- L10 PtFe (P4/mmm): DFT (PBEsol) cell volume 26.97 Å³, number of formula units Z 1
- CaRu2GeAs (I4mm): HSE06 hybrid DFT cell volume (Z = 2) 178.1 Å³